Calculated properties

When Ta6FeRu (C2/m) (2 + 2 superlattice) is calculated with GGA-PBEsol, the V/N is 16.1 Å³/atom.

We ran r²SCAN on Cs2Cu3HfF12 (R-3m) and found that its V/N is 16.8 Å³/atom.

We ran r2SCAN+rVV10 on rhombohedral C21H30AgF6Sb (R3) and found that its mean Bader atomic volume of silver is 18.0 Å3, its mean Bader atomic volume of carbon is 8.7 Å3, its mean Bader atomic volume of antimony is 8.2 Å3, its mean Bader atomic volume of hydrogen is 6.6 Å3 and its mean Bader atomic volume of fluorine is 16.5 Å3.

We ran r2SCAN+SOC on triclinic C12H11ClN4O (P-1) and found that its valence-band spin-splitting energy is 0.00 meV, its spin-splitting coefficient α_VB is 0.00 eV Å, its energy separation of the spin-split conduction bands is 0.00 meV and its conduction-band spin-splitting coefficient α is 0.00 eV Å.

We ran r²SCAN on a (100)-oriented surface of orthorhombic lanthanum scandium oxide and found that its γ_surf is 1.24 J/m².

We ran r2SCAN+U on monoclinic Ba7MnFe6F34 (C2/m) and found that its C11 is 98.5 GPa, its C12 is 45.5 GPa, its C13 is 37.6 GPa, its C22 is 88.7 GPa, its C23 is 37.2 GPa and its C33 is 87.1 GPa.

We ran PET-OMat-S (machine-learned potential) on tetragonal CrPt5 (P4/mmm) and found that its lowest optical-branch frequency at the BZ center (negative for an imaginary mode) is 49.51 cm⁻¹.

We ran r²SCAN on orthorhombic Sc6Au5Sn (Immm) and found that its Sc–Au nearest-neighbor distance is 2.90 Å and its Sc–Sn nearest-neighbor distance is 3.00 Å.

We ran r2SCAN+rVV10 shifted to the HSE06 gap on tetragonal Rb2Li2TeSe (P4mm) and found that its E_onset (direct absorption, α = 1/μm) is 3.24 eV, its calculated absorption threshold measured from the band-gap energy is 0.10 eV, its E_onset (direct absorption, α = 10/μm) is 3.82 eV, its direct optical absorption coefficient α at λ = 589 nm is 0.00 per μm and its ideal solar cell efficiency for a 0.5 μm thick absorber with direct absorption only is 2.4 %.

We ran revTPSS on hexagonal vanadium(IV) sulfide (VS2) (P6_3/mmc) and found that its net spin moment is 0.24 μ_B/atom.

We ran r²SCAN on LaMgPd4Ga2 (R-3m) and found that its compression modulus is 108 GPa.

When rhombohedral AgCoS2 (R-3m) is calculated with r²SCAN, the centre wavenumber of the strongest Raman band is 287 cm⁻¹, the area percentage of the strongest Raman peak is 100, the scattering efficiency per unit path length and solid angle of the strongest Raman peak is 7400 ×10⁻⁹ per cm per sr, the Raman scattering efficiency integrated over the whole spectrum is 7400 ×10⁻⁹ per cm per sr and the orientationally averaged clamped-ion permittivity is 12.69.

When the half-Heusler VFeSb(110)/cubic Ge(100) heterojunction, coincidence cell 3 is calculated with r2SCAN+rVV10 with HSE06 band edges, the ΔE_v (VFeSb relative to Ge) is -0.765 eV and the ΔE_c (VFeSb relative to Ge) is 0.00905 eV.

We ran r²SCAN on monoclinic Sr2RhF7 (P2_1/c) (remark: without LO-TO splitting) and found that its highest-frequency Γ mode without LO–TO splitting is 556 cm⁻¹.

When K on Cd's site in K2CdO2 (Pbcn) (in the growth that favours it most) is calculated with r2SCAN with HSE06 band edges (remark: further charges may be stable), the charge-state +1 formation energy (E_F at the VB maximum) is 1.65 eV and the charge-state -1 formation energy (E_F at the VB maximum) is 2.36 eV.

We ran r²SCAN on tetragonal Nb4WMo5 (P4/mmm) and found that its W–Mo nearest-neighbor distance is 2.75 Å and its Nb–Mo nearest-neighbor distance is 2.78 Å.